Calculated properties

crystal  space group  theory  ρλ product along [001] [10⁻¹⁶ Ω m²]
La2NiPdSb2  P-6m2, No. 187  r²SCAN  210.2